First-principles data

crystal & space group & functional & result \\
\hline
RuCuAg intermetallic & I4mm & PET-OMAD-S (machine-learned potential) & unit cell volume (Z = 2) 82.74 Å³; volume per atom 13.79 Å³ \\
Gd2Cu2In intermetallic & P4/mbm & r2SCAN & unit cell volume (Z = 2) 216.0 Å³ \\
scandium indium oxide Sc3InO & Cmcm & r2SCAN & unit cell volume 360.8 Å³; number of atoms in the cell 20 \\
ordered Mg0.5Cd0.5Se & P3m1 & PET-OMat-S (machine-learned potential) & unit cell volume 113.6 Å³; number of atoms in the cell 4 \\
titanium palladium silicide Ti2PdSi2 & P4/mbm & r²SCAN+SOC & unit cell volume (Z = 2) 147.1 Å³; volume per atom 14.71 Å³ \\
GeMgO6Sc2 & P-6m2 & HSE06 & unit cell volume 111.4 Å³; number of formula units Z 1 \\
zinc hafnium oxide ZnHfO3 & R-3c & PBEsol & unit cell volume (hexagonal axes, Z = 6) 349.6 Å³; volume per atom 11.65 Å³ \\
Al5AsPSb3 & Imm2 & r2SCAN & unit cell volume 522.4 Å³; number of formula units Z 2 \\
V2Ir3Mg & P4/mmm & TM & unit cell volume 84.34 Å³; number of atoms in the cell 6; volume per atom 14.06 Å³ \\
chalcopyrite AgAlSe2 & - & HSEsol & unit cell volume 383.5 Å³; number of atoms in the cell 16; volume per atom 23.97 Å³ \\
SrO2 & C2/c & r2SCAN & unit cell volume (12 atoms) 175.6 Å³ \\
potassium iridium cadmium hydride KIrCdH6 & F-43m & r2SCAN & unit cell volume 420.5 Å³; number of atoms in the cell 36 \\
La2FeAlO6 & P4/mmm & PBEsol & unit cell volume 108.4 Å³; number of atoms in the cell 10 \\
beryllium titanium nitride Be3Ti4N6 & R3m & r2SCAN & unit cell volume (hexagonal axes, 39 atoms) 331.5 Å³ \\
manganese selenide Mn2Se3 & R-3m & r²SCAN+rVV10 & unit cell volume (hexagonal axes) 311.2 Å³; number of atoms in the cell 15 \\
HfPt3Sb2Sc2Sn & Cmc2_1 & r²SCAN+rVV10 & unit cell volume (36 atoms) 727.9 Å³ \\